Simulation summary

| Formula | Symmetry | Case | Theory | CBM depth below vacuum [eV] |
|---|---|---|---|---|
| BaCa2Br6 | P-31m | (11-20) surface, 7.4 Å film | DFT (PBEsol) | 2.38 |